DFT results

Crystal & Symmetry & Theory & Result \\
\hline
AlGeSe & R-3m & r2SCAN+rVV10 & rms displacement along one axis at 0 K (Al) 0.054 Å; rms displacement along one axis at 0 K (Ge) 0.043 Å; rms displacement along one axis at 0 K (Se) 0.045 Å \\
Ba2Gd(BO3)2Cl & P21/m, No. 11 & r²SCAN & rms displacement along one axis at 0 K (Ba) 0.040 Å; rms displacement along one axis at 0 K (Gd) 0.031 Å; rms displacement along one axis at 0 K (B) 0.054 Å; rms displacement along one axis at 0 K (O) 0.063 Å; rms displacement along one axis at 0 K (Cl) 0.067 Å \\
NaSrP & P-62m, No. 189 & r2SCAN+rVV10 & rms displacement along one axis at 0 K (Na) 0.066 Å; rms displacement along one axis at 0 K (Sr) 0.045 Å; rms displacement along one axis at 0 K (P) 0.055 Å \\
La3CoAlS7 & P63, No. 173 & r²SCAN & rms displacement along one axis at 0 K (La) 0.038 Å; rms displacement along one axis at 0 K (Co) 0.051 Å; rms displacement along one axis at 0 K (Al) 0.051 Å; rms displacement along one axis at 0 K (S) 0.053 Å \\
Ba3Co10O17 & R-3m, No. 166 & r2SCAN+U & rms displacement along one axis at 0 K (Ba) 0.037 Å; rms displacement along one axis at 0 K (Co) 0.036 Å; rms displacement along one axis at 0 K (O) 0.055 Å \\
Ca7NiIr2O12 & R32, No. 155 & r2SCAN+U & rms displacement along one axis at 0 K (Ca) 0.048 Å; rms displacement along one axis at 0 K (Ni) 0.047 Å; rms displacement along one axis at 0 K (Ir) 0.026 Å; rms displacement along one axis at 0 K (O) 0.059 Å \\
W2Co21B6 & Fm-3m, No. 225 & r²SCAN & rms displacement along one axis at 0 K (W) 0.028 Å; rms displacement along one axis at 0 K (Co) 0.037 Å; rms displacement along one axis at 0 K (B) 0.056 Å \\
orthorhombic SmF3 & - & r²SCAN & rms displacement along one axis at 0 K (Sm) 0.030 Å; rms displacement along one axis at 0 K (F) 0.060 Å \\